AM05 run on trigonal ScHf2N3 (space group P-3m1, #164) finished: near-Fermi-level density of states (DOS, window half-width ≈ 0.2 eV) = 0.252 states/eV per atom
r2SCAN-L run on Au3Ag2 (space group C2/m), at 8 GPa finished: near-Fermi-level density of states (DOS, window half-width ≈ 0.2 eV) = 0.251 states/eV per atom
MS-PBEl run on tetragonal Zr2VNiGe2 (space group P-4m2, #115) finished: near-Fermi-level density of states (DOS, window half-width ≈ 0.2 eV) = 0.593 states/eV per atom, spin polarization near EF = 16.54 %, highest spin moment of any atom = 1.111 Bohr magnetons
WC run on orthorhombic ZrSi2 (zirconium disilicide) (space group Cmcm, #63) finished: near-Fermi-level density of states (DOS, window half-width ≈ 0.2 eV) = 0.232 states/eV per atom
r²SCAN run on orthorhombic Y4Bi3Sb (space group Cmmm, #65) finished: near-Fermi-level density of states (DOS, window half-width ≈ 0.2 eV) = 0.111 states/eV per atom
HSE06 run on orthorhombic BaMgAg2Al (space group Imm2, #44) finished: near-Fermi-level density of states (DOS, window half-width ≈ 0.2 eV) = 0.491 states/eV per atom
r2SCAN+D3(BJ) run on rhombohedral Mg2N (space group R-3m, #166) finished: near-Fermi-level density of states (DOS, window half-width ≈ 0.2 eV) = 0.246 states/eV per atom, average vF = 6.222 10⁵ m/s
PBEsol run on monoclinic Ir3Zn7(0 1 0) (space group C2/m, #12), t_film = 7.7 Å finished: near-Fermi-level density of states (DOS, window half-width ≈ 0.2 eV) = 0.388 states/eV per atom